Simulation summary

* InAu2Ag2La (space group Imm2, #44): vdW-DF (remark: doubtful: it includes the strain energy of another functional's geometry) formation energy referenced to the F-43m phases of LaAg4In and LaAu4In -28.11 meV/atom